Calculated properties

Mg3BN3 in Cmcm, orthorhombic was studied in DFT-r2SCAN, where its mass per unit volume equals 2.97 g/cm3 and its cohesive energy (E_coh) equals 4.60 eV atom⁻¹. In experiments on Mg3BN3 (tetragonal, high-pressure phase), the density is 2.75 g/cm³.

Within DFT-r2SCAN, ScCo4Cu in F-43m, cubic is found to have a mass per unit volume of 7.51 g/cm3, a ΔE vs. competing phases of 71 meV/atom, a cohesive energy (E_coh) of 4.55 eV atom⁻¹ and an electronic density of states at the Fermi level N(E_F) of 0.74 per eV per atom.

YbPt2Si2 in I4/mmm, tetragonal was studied in DFT-r2SCAN, where its mass per unit volume equals 12.04 g/cm3, its ΔE vs. competing phases equals 60 meV/atom, its cohesive energy (E_coh) equals 5.57 eV atom⁻¹ and its electronic density of states at the Fermi level N(E_F) equals 0.79 per eV per atom.

Ba4PdTe5 in Immm was studied in r²SCAN+rVV10, where its mass per unit volume equals 5.49 g/cm3, its ΔE vs. competing phases equals 94 meV/atom, its cohesive energy (E_coh) equals 4.26 eV atom⁻¹ and its electronic density of states at the Fermi level N(E_F) equals 0.28 per eV per atom.

ScCo2 in Fd-3m was studied in r²SCAN+rVV10, where its mass per unit volume equals 6.66 g/cm3, its ΔE vs. competing phases equals -52 meV/atom, its cohesive energy (E_coh) equals 5.01 eV atom⁻¹ and its electronic density of states at the Fermi level N(E_F) equals 0.96 per eV per atom.

Within r²SCAN+rVV10, MnSbF7 in C2/m is found to have a mass per unit volume of 3.44 g/cm3, a ΔE vs. competing phases of 62 meV/atom and a cohesive energy (E_coh) of 3.99 eV atom⁻¹.

Within DFT-r2SCAN, TcGa2Ge in Pmn21 is found to have a mass per unit volume of 7.16 g/cm3 and a cohesive energy (E_coh) of 4.19 eV atom⁻¹.

BaPdHg2 in Cmcm was studied in DFT-r2SCAN, where its mass per unit volume equals 10.30 g/cm3, its cohesive energy (E_coh) equals 2.35 eV atom⁻¹ and its electronic density of states at the Fermi level N(E_F) equals 0.46 per eV per atom.

Within r²SCAN+rVV10, TiPO3F3 in P-1, triclinic (NSP calculation) is found to have a mass per unit volume of 3.03 g/cm3 and a cohesive energy (E_coh) of 5.53 eV atom⁻¹.

Within DFT-r2SCAN, LiBeAs in R3m, rhombohedral is found to have a mass per unit volume of 3.75 g/cm3 and a cohesive energy (E_coh) of 3.28 eV atom⁻¹. Measurements on LiBeAs (ZrSiS type, P4/nmm) find a density of 3.41 g/cm³ (single crystal).

PbICl in P4/nmm was studied in r²SCAN+rVV10, where its mass per unit volume equals 6.74 g/cm3, its ΔE vs. competing phases equals 15 meV/atom and its cohesive energy (E_coh) equals 3.05 eV atom⁻¹.

Within DFT-r2SCAN, CaRh in Pnma, orthorhombic is found to have a mass per unit volume of 4.97 g/cm3, a ΔE vs. competing phases of 90 meV/atom, a cohesive energy (E_coh) of 4.06 eV atom⁻¹ and an electronic density of states at the Fermi level N(E_F) of 0.47 per eV per atom.